DFT results

Within DFT (r2SCAN), AgGeNbO5 [C2/c] (remark: has imaginary modes; without LO-TO splitting) is found to have a highest optical phonon frequency at Γ of 916 1/cm.
Within DFT (r2SCAN), TiPtSn [P6$_3$/mmc, hexagonal] (with the lattice vectors of TiPtAl) is found to have a calculated band gap of 0.00 eV.
Within DFT (r2SCAN), Pd$_5$SnPb [P4/mmm, tetragonal] (-0.5% strain applied along the [001] axis) is found to have a volume per atom of 17.9 Å³ per atom.
Within DFT (r2SCAN), NbRh$_5$Si [P4/mmm, tetragonal] is found to have an E$_{form}$ of -0.62 eV atom⁻¹.
Ba$_2$LaAg$_5$Se$_6$ [C2/m, monoclinic] was studied in r2SCAN+rVV10, where its calculated band gap equals 1.49 eV.
A N$_{\mathrm{O}}$ center in SrZr$_4$(AsO$_4$)$_6$ [R$\bar{3}$, rhombohedral] (18f site at (0.01, 0.18, 0.09)) was studied in r2SCAN with HSE06 band edges, where its unpaired-electron count n$_{unp}$ at a net charge of +1 equals 2, its unpaired-electron count n$_{unp}$ at a net charge of 0 equals 1 and its unpaired-electron count n$_{unp}$ at a net charge of -1 equals 0.00.
A S$_{\mathrm{C}}$ center (site 1 of 2) in C [R$\bar{3}$m, rhombohedral] (with 3.57% sulfur) was studied in rev-vdW-DF2, where its calculated electronic gap between occupied and empty levels equals 0.053 eV.
NbMo$_6$Cr [Amm2, orthorhombic] was studied in DFT (r2SCAN), where its density of states at the Fermi energy equals 0.44 per eV per atom.
Within hybrid DFT (HSE06), Rb2ZnPdF6 [Fm-3m] is found to have a calculated minimum direct band gap of 3.48 eV.
Within r2SCAN+U, a disordered solid solution of Ni$_{0.938}$Sn$_{0.062}$O [Fm$\bar{3}$m, cubic] is found to have an average Ni–O bond length of 2.11 Å and an average Sn–O bond length of 2.32 Å.
Within r2SCAN+rVV10, face-centered cubic Pt(100)/tetragonal Sr$_3$Ti$_2$O$_7$(001) (remark: this method failed a lab check: work of separation) is found to have a work of separation of 1.43 J/m2.
Within DFT (r2SCAN), Zr$_3$Ga$_4$ [Cmcm, orthorhombic] is found to have a shortest Ga–Ga distance of 2.46 Å and a d$_{NN}$(Zr–Ga) of 2.74 Å.